B₄Mn₂Mo (Immm, no. 71) by r2SCAN => unit cell volume (Z = 2) 119.6 Å³